- ScSeF (P4/nmm): PBEsol direction-averaged hole mass m<sub>h</sub> (harmonic mean) 0.430 m_0, VRH shear modulus G 56.85 GPa, VRH-averaged elastic modulus E 145.9 GPa, C11 179.9 GPa, C12 91.12 GPa
- Fe6GaGe (P4/mmm): r²SCAN plasma frequency 5.71 eV, Fermi velocity v<sub>F</sub> (rms) 5.34 ×10⁵ m/s, ρ<sub>0λ</sub> product 10.0 ×10⁻¹⁶ Ω m², lowest plasma frequency ω<sub>p</sub> 5.27 eV, ω<sub>p</sub>,max 5.92 eV, resistivity–mean free path product along the best axis 9.81 ×10⁻¹⁶ Ω m²
- rhombohedral Ag<sub>7</sub>SbTe<sub>6</sub> (R3, No. 146): r²SCAN+rVV10 elastic stiffness C11 47.5 GPa, elastic stiffness C12 38.3 GPa, elastic stiffness C13 31.7 GPa, elastic stiffness C33 76.1 GPa, elastic stiffness C44 23.9 GPa, elastic stiffness C14 0.6 GPa
- orthorhombic ordered Zr<sub>0.5</sub>Ti<sub>0.5</sub>O<sub>2</sub> (Cmmm, No. 65): r²SCAN distance to the convex hull 79 meV per atom, cohesive energy E<sub>c</sub> 7.08 eV/atom, D<sub>calc</sub> 4.84 g cm⁻³; vs lab value: Zr0.5Ti0.5O2 (orthorhombic, Pbcn): density = 5.15 g/cm³ (theoretical density from unit cell)
- delafossite CuAlO<sub>2</sub> (R-3m, No. 166): r²SCAN slope of the CB edge energy vs. temperature at T = 300 K in a fixed cell -0.34 meV/K, ZPR_c at fixed lattice constants -142 meV, electron–phonon renormalisation of the conduction band minimum at 300 K with fixed lattice parameters -208 meV
- orthorhombic LaPtAl (Pnma, No. 62): r²SCAN magnitude of e²qQ/h at the Al site 4.11 MHz, highest ν<sub>NQR</sub>(Al) 1.16 MHz
- cubic SiN<sub>2</sub> (Pa-3, No. 205), sulfur at the nitrogen position (S<sub>N</sub>): r²SCAN with HSE06 band edges no. of unpaired e⁻ (charge +1) 0.00, no. of unpaired e⁻ (charge 0) 1, no. of unpaired e⁻ (charge -1) 0.00
- monoclinic Sr<sub>2</sub>Bi<sub>2</sub>O<sub>2</sub>Se<sub>3</sub> (C2/m, No. 12), under biaxial strain of +1.5% in the (001) plane: HSE06 calculated E<sub>gap</sub> 1.7 eV
- Co4V2Si3Ge (Amm2): r²SCAN+rVV10 volume 13 Å³ per atom
- tetragonal Zr<sub>3</sub>CoRu<sub>2</sub> (P4/mmm, No. 123): r²SCAN logarithmic volume derivative of the magnetic moment 1.69, K 168 GPa
- triclinic YPSe<sub>3</sub>S (P-1, No. 2), 300 K: r²SCAN+rVV10 v<sub>median</sub> of heat carriers along the axis of smallest κ 1.1 km/s, median phonon scattering time for heat-carrying modes in the direction of poorest heat conduction 18 ps
- rhombohedral Ba<sub>2</sub>ThPoO<sub>6</sub> (R-3, No. 148): HSE06 calculated E<sub>gap</sub> 4.0 eV